First-principles data

compound & space group & case & theory & remark & result \\
\hline
tsumoite (BiTe) & - & at a temperature of 300 K & r²SCAN+rVV10 & metallic, and in good metals electrons carry most of the heat; the lattice part leaves out scattering by electrons, so may be too high & lattice thermal conductivity κ$_L$ in the a direction 1.8 W/(m·K); lattice contribution to the b-axis thermal conductivity 1.8 W/(m·K); lattice part of the thermal conductivity along c 0.48 W/(m·K) \\
CaMg$_5$Se$_6$ & C2/m & at a temperature of 300 K & r²SCAN & - & lattice thermal conductivity κ$_L$ in the a direction 4.0 W/(m·K); lattice contribution to the b-axis thermal conductivity 2.9 W/(m·K); lattice part of the thermal conductivity along c 3.9 W/(m·K) \\
Am$_2$Ge$_2$O$_7$ & Fd$\bar{3}$m & at a temperature of 300 K & r²SCAN & - & lattice contribution to the thermal conductivity 8.0 W/(m·K); isotopically pure lattice thermal conductivity 8.0 W/(m·K); lattice thermal conductivity at a crystallite size of 100 nm 4.8 W/(m·K); phonon thermal diffusivity D$_{ph}$ 2.9 mm²/s; volumetric heat capacity at constant volume 2.75 MJ/(m³ K); heat-capacity-weighted anharmonic linewidth-to-frequency ratio in percent 1.9 \\
MoPt2-type VNi$_2$ & - & at a temperature of 600 K & r²SCAN & metallic, and in good metals electrons carry most of the heat; by r2SCAN, their part is 51 W/(m K) at 300 K; the lattice part leaves out scattering by electrons, so may be too high & lattice thermal conductivity κ$_L$ in the a direction 18 W/(m·K); lattice contribution to the b-axis thermal conductivity 14 W/(m·K); lattice part of the thermal conductivity along c 12 W/(m·K) \\
Mg$_4$TiN$_4$ & P$\bar{1}$ & at a temperature of 600 K & r²SCAN & - & lattice contribution to the thermal conductivity 6.3 W/(m·K); isotopically pure lattice thermal conductivity 6.4 W/(m·K); lattice thermal conductivity at a crystallite size of 100 nm 5.0 W/(m·K); phonon thermal diffusivity D$_{ph}$ 2.0 mm²/s; volumetric heat capacity at constant volume 3.20 MJ/(m³ K); heat-capacity-weighted anharmonic linewidth-to-frequency ratio in percent 2.7 \\
EuCoOS & P63mc & at 300 K & r²SCAN & - & lattice thermal conductivity κ$_L$ in the a direction 10 W/(m·K); lattice contribution to the b-axis thermal conductivity 10 W/(m·K); lattice part of the thermal conductivity along c 5.7 W/(m·K) \\
ilmenite-type ZnSiO3 & R-3 & at 600 K & r²SCAN & - & lattice thermal conductivity κ$_L$ in the a direction 7.3 W/(m·K); lattice contribution to the b-axis thermal conductivity 7.3 W/(m·K); lattice part of the thermal conductivity along c 4.0 W/(m·K) \\
ordered Hg$_{0.5}$Cd$_{0.5}$O & C2/m & at a temperature of 600 K & r²SCAN & - & lattice contribution to the thermal conductivity 5.1 W/(m·K); isotopically pure lattice thermal conductivity 5.1 W/(m·K); lattice thermal conductivity at a crystallite size of 100 nm 3.7 W/(m·K); phonon thermal diffusivity D$_{ph}$ 2.1 mm²/s; volumetric heat capacity at constant volume 2.44 MJ/(m³ K); heat-capacity-weighted anharmonic linewidth-to-frequency ratio in percent 6.9 \\
Ca$_2$HfZrO$_6$ & P2$_1$/c & at a temperature of 600 K & r²SCAN & - & lattice thermal conductivity κ$_L$ in the a direction 2.5 W/(m·K); lattice contribution to the b-axis thermal conductivity 2.2 W/(m·K); lattice part of the thermal conductivity along c 2.7 W/(m·K) \\
CuRhAsO$_6$ & P$\bar{3}$1c & at a temperature of 300 K & r²SCAN & - & lattice thermal conductivity κ$_L$ in the a direction 9.2 W/(m·K); lattice contribution to the b-axis thermal conductivity 9.2 W/(m·K); lattice part of the thermal conductivity along c 5.3 W/(m·K) \\
RbLuSe$_2$ & R$\bar{3}$m & at a temperature of 600 K & r²SCAN+rVV10 & - & lattice contribution to the thermal conductivity 1.6 W/(m·K); isotopically pure lattice thermal conductivity 1.6 W/(m·K); lattice thermal conductivity at a crystallite size of 100 nm 1.4 W/(m·K); phonon thermal diffusivity D$_{ph}$ 1.2 mm²/s; volumetric heat capacity at constant volume 1.42 MJ/(m³ K); heat-capacity-weighted anharmonic linewidth-to-frequency ratio in percent 2.8 \\
2H-AgCoO2 & P63/mmc & at 300 K & r²SCAN+U & - & lattice contribution to the thermal conductivity 81 W/(m·K); isotopically pure lattice thermal conductivity 82 W/(m·K); lattice thermal conductivity at a crystallite size of 100 nm 42 W/(m·K); phonon thermal diffusivity D$_{ph}$ 29 mm²/s; volumetric heat capacity at constant volume 2.78 MJ/(m³ K); heat-capacity-weighted anharmonic linewidth-to-frequency ratio in percent 0.40 \\
Ba$_3$Fe$_2$O$_6$ & I4/mmm & at a temperature of 300 K & r²SCAN+U & - & lattice thermal conductivity κ$_L$ in the a direction 5.7 W/(m·K); lattice contribution to the b-axis thermal conductivity 5.7 W/(m·K); lattice part of the thermal conductivity along c 3.9 W/(m·K) \\
AgZn$_2$AlTe$_4$ & I$\bar{4}$2m & at a temperature of 300 K & r²SCAN+rVV10 & - & lattice contribution to the thermal conductivity 4.5 W/(m·K); isotopically pure lattice thermal conductivity 4.5 W/(m·K); lattice thermal conductivity at a crystallite size of 100 nm 2.1 W/(m·K); phonon thermal diffusivity D$_{ph}$ 3.3 mm²/s; volumetric heat capacity at constant volume 1.36 MJ/(m³ K); heat-capacity-weighted anharmonic linewidth-to-frequency ratio in percent 1.4 \\
ordered Sr$_{0.8}$Ca$_{0.2}$Te & I4/mmm & at a temperature of 600 K & r²SCAN+rVV10 & - & lattice thermal conductivity κ$_L$ in the a direction 3.8 W/(m·K); lattice contribution to the b-axis thermal conductivity 3.8 W/(m·K); lattice part of the thermal conductivity along c 2.8 W/(m·K) \\
ordered SnSe$_{1.5}$S$_{0.5}$ & Pm & at a temperature of 300 K & r²SCAN+rVV10 & - & lattice contribution to the thermal conductivity 6.7 W/(m·K); isotopically pure lattice thermal conductivity 6.8 W/(m·K); lattice thermal conductivity at a crystallite size of 100 nm 4.2 W/(m·K); phonon thermal diffusivity D$_{ph}$ 4.4 mm²/s; volumetric heat capacity at constant volume 1.54 MJ/(m³ K); heat-capacity-weighted anharmonic linewidth-to-frequency ratio in percent 1.8 \\